First-principles data

| compound | space group | functional | remark | result |
|---|---|---|---|---|
| triclinic BaSbSe2F | P-1 | r2SCAN+rVV10 | - | cell volume V 541.2 Å³; number of atoms in the cell 20; volume per atom 27.06 Å³ |
| cubic barium iron niobate (Ba2FeNbO6) | Fm-3m | HSE06 | not the ground state | cell volume V (Z = 4) 528.9 Å³; volume per atom 13.22 Å³ |
| rock-salt strontium sulfide | - | r2SCAN+rVV10 | - | cell volume V (8 atoms) 217.8 Å³ |
| tetragonal ordered SnS0.5Se0.5 | P-4m2 | SevenNet-0 (machine-learned potential) | doubtful: it relaxed to a cell whose proportions differ from the given one's by over 8% | cell volume V (4 atoms) 130.7 Å³; volume per atom 32.68 Å³ |
| hexagonal Nb4InC2Se | P-6m2 | r2SCAN-L | - | cell volume V 123.2 Å³; number of formula units Z 1; volume per atom 15.40 Å³ |
| orthorhombic Zn2NCl | Pna21 | MACE-MPA-0+D3(BJ) (machine-learned potential) | - | cell volume V 269.2 Å³; number of atoms in the cell 16 |
| K2Si4O9 | P63/m | MS2 | - | cell volume V 360.6 Å³; number of atoms in the cell 30 |
| Ag4(SO4)Te | P213 | r2SCAN | - | cell volume V 668.0 Å³; number of formula units Z 4; volume per atom 16.70 Å³ |
| AuSb2 | Fm-3m | PBEsol | - | cell volume V (12 atoms) 310.5 Å³ |
| LuScNi2P2 | Pmn21 | r2SCAN | - | cell volume V 173.3 Å³; number of atoms in the cell 12 |
| tetragonal DyNiB4 | I4/mmm | r2SCAN | - | cell volume V (Z = 8) 478.1 Å³ |
| KCaSbBr2Cl4 | C2 | r2SCAN | - | cell volume V (18 atoms) 602.4 Å³ |
| orthorhombic K2LiP | Cmcm | PBE | - | cell volume V 460.2 Å³; number of atoms in the cell 16 |
| Ba3HfPb2O9 | P4/mmm | MACE-MPA-0 (machine-learned potential) | - | cell volume V (15 atoms) 238.2 Å³ |
| hexagonal tantalum disulfide (TaS2) | P-62c | r2SCAN+rVV10 | - | cell volume V (Z = 14) 854.3 Å³ |
| monoclinic Pt2Ni5Ga2 | C2/m | MACE-MPA-0 (machine-learned potential) | - | cell volume V (18 atoms) 227.6 Å³; volume per atom 12.65 Å³ |